1. C$_{24}$H$_{27}$NO$_6$ (P1, triclinic): r²SCAN+rVV10 band gap pressure coefficient -131 meV/GPa, computed V(dE_g/dV) 1.65 eV, computed volume deformation potential of the minimum direct band gap 1.62 eV, bulk modulus 12.6 GPa
2. Ge$_3$TeSe$_2$ (P3m1, trigonal): HSE06 computed bandgap 0.7 eV
3. Pb$_5$S$_2$Se$_2$Te (R3m, rhombohedral), +2% uniaxial strain along [0001], other dimensions held: r2SCAN (remark: doubtful: the cell may not be fully relaxed) wavenumber of the lowest-lying optical phonon at the Brillouin zone centre (negative if imaginary) -26.21 cm-1
4. Ba$_2$InO$_3$I (P4/nmm, tetragonal): r²SCAN+rVV10 computed smallest direct gap 2.37 eV, computed band gap including spin-orbit coupling 2.05 eV